Calculated properties

amorphous Hf16.67Si16.67O66.67, B interstitial defect (B_i), mean over sites
functional: HSE06
remark: this method missed its lab check; a learned potential made the glass; often inside a band
vertical defect level above E_v, charge state +1 to +2: 0.31 eV
vertical defect level below E_c, charge state +1 to +2: 5.63 eV

amorphous HfAl2O5, holes trapped by the film itself, mean over sites
functional: HSE06
remark: this method missed its lab check; a learned potential made the glass
vertical defect level above E_v, charge state +2 to +1: 5.46 eV
vertical defect level below E_c, charge state +2 to +1: 0.26 eV
vertical defect level above E_v, charge state +1 to 0: 2.55 eV
vertical defect level below E_c, charge state +1 to 0: 3.18 eV

amorphous Al2O3, interstitial Al, mean over sites
functional: HSE06
remark: this method missed its lab check; a learned potential made the glass
vertical defect level above E_v, charge state +2 to +3: 1.35 eV
vertical defect level below E_c, charge state +2 to +3: 4.11 eV
vertical defect level above E_v, charge state +1 to +2: 1.32 eV
vertical defect level below E_c, charge state +1 to +2: 4.15 eV

amorphous Si42.86N57.14, Cu at the Si position (CuSi), mean over sites
functional: HSE06
remark: this method missed its lab check in oxides; a learned potential made the glass
vertical defect level above E_v, charge state -2 to -3: 4.01 eV
vertical defect level below E_c, charge state -2 to -3: 0.20 eV
vertical defect level above E_v, charge state -3 to -2: 2.10 eV
vertical defect level below E_c, charge state -3 to -2: 2.11 eV

amorphous Si4O5N2, N on O's site, mean over sites
functional: HSE06
remark: this method missed its lab check in oxides; a learned potential made the glass; HSE06 spreads holes too much in silica
vertical defect level above E_v, charge state +1 to 0: 4.63 eV
vertical defect level below E_c, charge state +1 to 0: 0.90 eV
vertical defect level above E_v, charge state 0 to -1: 3.24 eV
vertical defect level below E_c, charge state 0 to -1: 2.22 eV
vertical defect level above E_v, charge state -1 to 0: 0.73 eV
vertical defect level below E_c, charge state -1 to 0: 4.73 eV

amorphous La40O60, Cd at the La position (CdLa), mean over sites
functional: HSE06
remark: this method missed its lab check; a learned potential made the glass; only 1 of 5 sites gave a value
vertical defect level above E_v, charge state -1 to 0: -0.05 eV
vertical defect level below E_c, charge state -1 to 0: 4.72 eV

amorphous Ta2O5, C on Ta's site, mean over sites
functional: HSE06
remark: this method missed its lab check; a learned potential made the glass; only 3 of 6 sites gave a value
vertical defect level above E_v, charge state 0 to -1: 2.93 eV
vertical defect level below E_c, charge state 0 to -1: 2.00 eV
vertical defect level above E_v, charge state -3 to -2: 1.81 eV
vertical defect level below E_c, charge state -3 to -2: 3.06 eV

amorphous La20Al20O60, Cu interstitial defect (Cu_i), mean over sites
functional: HSE06
remark: this method missed its lab check; a learned potential made the glass
vertical defect level above E_v, charge state 0 to +1: 2.38 eV
vertical defect level below E_c, charge state 0 to +1: 2.89 eV
vertical defect level above E_v, charge state 0 to -1: 5.03 eV
vertical defect level below E_c, charge state 0 to -1: 0.25 eV
vertical defect level above E_v, charge state -1 to 0: 2.04 eV
vertical defect level below E_c, charge state -1 to 0: 3.23 eV